Compound, Symmetry, Functional, Remark, Excess enthalpy over a mechanical mixture of Cm W2S3Te and Cm W2Se3Te [meV/atom]
ordered WSe0.75S0.75Te0.5, "P1, No. 1", r2SCAN+rVV10, doubtful: it includes the strain energy of another functional's geometry, 11.22